DFT results

AlS (aluminum monosulfide) (space group P63/mmc) / sX-LDA / unit-cell volume: 168.4 Å³ / number of formula units Z: 4
Lu2RhNi3 (space group R-3m) / HSE06 / unit-cell volume (hexagonal axes, 18 atoms): 273.6 Å³
Co2AsSb (space group Cm) / PBEsol / unit-cell volume: 352.4 Å³ / number of formula units Z: 6
K3Au(N3)2 (space group P-3m1) / r²SCAN+rVV10 / unit-cell volume: 228.4 Å³ / number of atoms in the cell: 10
ZnSiO3 (zinc metasilicate) (space group Cm) / PBEsol / unit-cell volume (20 atoms): 199.5 Å³
Sr2AlWO6 (space group I4/mmm) / r²SCAN+U / unit-cell volume (Z = 2): 234.2 Å³
Ga5Al5C6As2 (space group P3m1) / PBEsol / unit-cell volume (18 atoms): 254.6 Å³ / volume per atom: 14.14 Å³
MgZn4Te5 (space group R3m) / PET-OMAD-S (machine-learned potential) / unit-cell volume (hexagonal axes): 870.1 Å³ / number of formula units Z: 3 / volume per atom: 29.00 Å³
LaAuSb (space group P3m1) / HSE06 / unit-cell volume (Z = 1): 80.74 Å³
BaTa10S4 (space group P4/mmm) / r2SCAN / unit-cell volume (15 atoms): 292.0 Å³
SnPbGe3Si3 (space group Pm) / PET-OMAD-S (machine-learned potential) / unit-cell volume: 197.9 Å³ / number of atoms in the cell: 8
Nb6GePt (space group Pm-3) / PET-OMat-S (machine-learned potential) / unit-cell volume: 139.5 Å³ / number of atoms in the cell: 8
V5O9 (space group P1) / r²SCAN+U / unit-cell volume (Z = 2): 282.8 Å³
L21 CrCo2In / r²SCAN+rVV10 / unit-cell volume (16 atoms): 207.0 Å³
Mg(O2)2 (magnesium superoxide) (space group Pna21) / r²SCAN+rVV10 / unit-cell volume (Z = 4): 251.6 Å³
Ba3P2 (barium phosphide) (space group P-3m1) / PET-OMAD-S (machine-learned potential) / unit-cell volume: 171.6 Å³ / number of formula units Z: 1
monoclinic silver(I) carbonate / r2SCAN / unit-cell volume (Z = 2): 150.1 Å³
mu-Nb7Co6 / MACE-MPA-0 (machine-learned potential) / unit-cell volume (hexagonal axes): 562.0 Å³ / number of atoms in the cell: 39
Y2C2H3 (space group C2/m) / r2SCAN / unit-cell volume (Z = 2): 152.5 Å³
LiAlVO3 (space group C2/m) / r2SCAN / unit-cell volume (24 atoms): 208.8 Å³ / volume per atom: 8.700 Å³
Cs2Ag2F13 (space group P-1) / r2SCAN / unit-cell volume: 299.5 Å³ / number of atoms in the cell: 17
Ca3N2 (calcium nitride) (space group C2/m) / PBEsol / unit-cell volume (30 atoms): 503.4 Å³
Rb2MgFeH6 (space group P-3m1) / HSE06 / unit-cell volume (10 atoms): 149.9 Å³
GeSb2Te4 (space group I-4m2) / r2SCAN / unit-cell volume (Z = 2): 445.2 Å³